First-principles data

compound  space group  system  method  remark  result
tetragonal AgNb2Ta3  P4/mmm, tetragonal  -  SevenNet-l3i5 (machine-learned potential)  doubtful: it relaxed to a cell whose proportions differ from the given one's by over 8%  shear modulus (VRH average) 31.68 GPa; isotropic Young's modulus in the Voigt–Reuss–Hill (VRH) scheme 89.87 GPa; stiffness matrix element C11 222.1 GPa; stiffness matrix element C12 166.3 GPa; stiffness matrix element C13 171.7 GPa; stiffness matrix element C33 194.8 GPa
tetragonal K2PBr5  I4mm, tetragonal  -  SevenNet-l3i5 (machine-learned potential)  -  shear modulus (VRH average) 4.76 GPa; isotropic Young's modulus in the Voigt–Reuss–Hill (VRH) scheme 12.08 GPa; stiffness matrix element C11 16.35 GPa; stiffness matrix element C12 5.18 GPa; stiffness matrix element C13 5.82 GPa; stiffness matrix element C33 12.86 GPa
tetragonal CdAgAsS4  I-4, tetragonal  -  PET-OMat-S+D3(BJ) (machine-learned potential)  -  shear modulus (VRH average) 8.68 GPa; isotropic Young's modulus in the Voigt–Reuss–Hill (VRH) scheme 23.62 GPa; stiffness matrix element C11 34.66 GPa; stiffness matrix element C12 19.89 GPa; stiffness matrix element C13 28.00 GPa; stiffness matrix element C33 38.81 GPa
rhombohedral AuAgLa2  R3m, rhombohedral  -  PET-MAD-S 1.6 (machine-learned potential)  -  shear modulus (VRH average) 16.15 GPa; isotropic Young's modulus in the Voigt–Reuss–Hill (VRH) scheme 44.26 GPa; stiffness matrix element C11 73.21 GPa; stiffness matrix element C12 47.58 GPa; stiffness matrix element C13 48.40 GPa; stiffness matrix element C33 77.50 GPa
orthorhombic ScLuO2BrCl  Pmm2, orthorhombic  -  SevenNet-l3i5+D3(BJ) (machine-learned potential)  -  shear modulus (VRH average) 16.84 GPa; isotropic Young's modulus in the Voigt–Reuss–Hill (VRH) scheme 43.36 GPa; ν_H 0.287
ScNbO4  C2/m  -  MACE-MPA-0 (machine-learned potential)  -  shear modulus (VRH average) 49.51 GPa; isotropic Young's modulus in the Voigt–Reuss–Hill (VRH) scheme 132.7 GPa; ν_H 0.340; v_L (polycrystal) 7.215 km s⁻¹; v_t (polycrystal) 3.552 km s⁻¹; θ_D^el 489.9 K
monoclinic Sc3K3Te5Se  Cm, monoclinic  -  PET-OMat-S (machine-learned potential)  -  shear modulus (VRH average) 18.65 GPa; isotropic Young's modulus in the Voigt–Reuss–Hill (VRH) scheme 46.53 GPa; maximum zone-centre vibrational frequency of the computational cell 234.9 cm⁻¹; energy of mixing ΔE_mix (reference states: KScSe2 and KScTe2, both in space group R-3m) 6.836 meV atom⁻¹; ν_H 0.248; v_L (polycrystal) 3.643 km s⁻¹
monoclinic PbSnRh6  C2/m, monoclinic  ordered C2/m structure  PET-OMAD-S (machine-learned potential)  -  shear modulus (VRH average) 87.32 GPa; isotropic Young's modulus in the Voigt–Reuss–Hill (VRH) scheme 232.4 GPa; maximum zone-centre vibrational frequency of the computational cell 219.6 cm⁻¹; total-energy difference E − E(ordered Cmmm) -2.344 meV atom⁻¹; ν_H 0.331; v_L (polycrystal) 5.166 km s⁻¹
TiTaCr4  F-43m  -  SevenNet-0 (machine-learned potential)  -  shear modulus (VRH average) 34.41 GPa; isotropic Young's modulus in the Voigt–Reuss–Hill (VRH) scheme 98.29 GPa; stiffness matrix element C11 268.5 GPa; stiffness matrix element C12 206.9 GPa; stiffness matrix element C44 37.07 GPa; ν_H 0.428
trigonal GaBAsSb  P3m1, trigonal  -  PET-MAD-S 1.6 (machine-learned potential)  -  shear modulus (VRH average) 46.91 GPa; isotropic Young's modulus in the Voigt–Reuss–Hill (VRH) scheme 116.5 GPa; stiffness matrix element C11 131.1 GPa; stiffness matrix element C12 33.74 GPa; stiffness matrix element C13 44.70 GPa; stiffness matrix element C33 180.0 GPa
monoclinic HfSc3O  Cm, monoclinic  -  MACE-MPA-0 (machine-learned potential)  -  shear modulus (VRH average) 50.24 GPa; isotropic Young's modulus in the Voigt–Reuss–Hill (VRH) scheme 128.4 GPa; maximum zone-centre vibrational frequency of the computational cell 437.5 cm⁻¹; ν_H 0.278; v_L (polycrystal) 5.311 km s⁻¹; v_t (polycrystal) 2.946 km s⁻¹
HfPtZn  P-62m  -  PET-OMat-S (machine-learned potential)  -  shear modulus (VRH average) 55.86 GPa; isotropic Young's modulus in the Voigt–Reuss–Hill (VRH) scheme 149.3 GPa; stiffness matrix element C11 234.6 GPa; stiffness matrix element C12 132.7 GPa; stiffness matrix element C13 116.8 GPa; stiffness matrix element C33 183.0 GPa